According to HSE06, Ba2MnCrP4O14 [P1] has a unit cell volume of 295.9 Å³ and a number of atoms in the cell of 22.

According to HSE06, BaSrPtCl [P2_1/m, #11] has a conventional cell volume (8 atoms) of 250.9 Å³ and a volume per atom of 31.36 Å³.

According to PBE, zinc-blende gallium phosphide has a unit cell volume (Z = 4) of 167.1 Å³.

According to PBEsol, Ca2Ga2Al2Se7S [Pm] has a unit-cell volume (14 atoms) of 354.7 Å³.